Simulation summary

crystal, space group, case, method, remark, result, measured
CoNiPd2, P2/m, -, PBEsol+DMFT at 600 K with a fixed double counting, -, magnetic-ion PDOS normalized to the total DOS at the poorer DMFT gap edge (0 when the gap is absent or determined by a wide band) 0.00 %; average long-lived magnetic moment of the Co atoms from DMFT 1.58 Bohr magnetons, -
interfacial Sn occupying an Ge-or-Si site in the PtSi(110)/Si₀.₅Ge₀.₅(111) contact, -, 1.25×10¹⁴/cm², r2SCAN, an idealized interface; this method failed its lab check, "ΔE (substituting for Si in PtSi atomic layer 2, relative to the main interface site) 0.10 eV; energy on the Si site in the third PtSi atomic layer relative to the main interface site 0.00 eV; E_rel (Si site, PtSi interior, main interface site = 0) 0.76 eV", -
Sr2Mn2OTe2F2, I4/mmm, -1% uniaxial strain along [110], PBEsol, without LO-TO splitting, ω_max(Γ) 351 cm⁻¹, -
epsilon-InSe, -, -, r2SCAN+rVV10, -, CBM effective mass 0.12 mₑ, InSe (phase not stated): electron mass = 0.143 m_e
monoclinic Eu2 Li3 N4 Nb1, "C2/c, #15", -, r2SCAN, -, net spin moment 1.40 μB/atom, -
triclinic La11 O26 V4, "P1̄, #2", -, HSE06, -, maximum absolute site-projected moment within V spheres 0.38 Bohr magnetons, -
vacancy-ordered double perovskite Cs₂ZrBr₆, -, -, r2SCAN, -, softest optical mode frequency at q = 0 (negative if unstable) 30.19 cm⁻¹; mean high-frequency relative permittivity 3.219; long-wavelength refractive index n∞ averaged over polarisation directions 1.794; signed birefringence (nε − nω) 0.000, -
YMgPt2Zn2, P-3m1, -, r2SCAN, -, formation energy per atom -0.85 eV per atom, -